First-principles data

monoclinic Si6Sn5 in C2/c, #15; DFT-PBEsol; mean distance from the Si site to its first shell of neighbours: 2.990 Å